DFT results

[r2SCAN+rVV10] Ba3Sn2 in #96: Debye velocity v_D = 1.96 km s⁻¹, highest acoustic velocity v_max over all propagation directions = 3.28 km s⁻¹, speed of the slowest acoustic mode in its slowest direction = 1.40 km s⁻¹, characteristic acoustic impedance of the polycrystalline material = 17.0 MRayl, amorphous limit of the lattice thermal conductivity at 300 K from the Cahill model = 0.31 W/mK